crystal & symmetry & case & method & result \\
\hline
AgSe$_{3}$Sn$_{2}$Te & R$\bar{3}$m, rhombohedral & - & r2SCAN+rVV10 & total DOS at the Fermi energy calculated with SOC 0.43 per eV per atom \\
Al$_{2}$Cu$_{4}$Ti$_{3}$ & P$\bar{3}$m1, trigonal & - & r²SCAN & principal component of the electric field gradient at the aluminum site -0.84 ×10²¹ V/m²; EFG asymmetry parameter η at the Al site 0.00; magnitude of the Al quadrupole coupling constant 2.97 MHz; highest zero-field quadrupole resonance frequency of the Al nuclei 0.890 MHz \\
CaMg$_{2}$Pt$_{2}$ & I4/mmm, tetragonal & lattice parameters set to CaMg$_{2}$Au$_{2}$ values & r²SCAN & 300 K lattice-scattering resistivity in the basal plane 15.10 uOhm cm; phonon resistivity ρ$_{ph}$ parallel to c at room temperature 4.867 uOhm cm; dimensionless electron–phonon coupling λ$_{el}$-ph 0.236; 300 K electron mean free path 17.58 nm \\
Pb$_{2}$SSnTe$_{2}$ & P$\bar{3}$m1, trigonal & - & GGA-PBEsol & shear modulus (VRH average) 29.34 GPa; Young's modulus E in the Hill approximation 73.55 GPa; elastic tensor component C$_{11}$ 87.63 GPa; elastic tensor component C$_{12}$ 24.94 GPa; elastic tensor component C$_{13}$ 38.09 GPa; elastic tensor component C$_{33}$ 70.30 GPa \\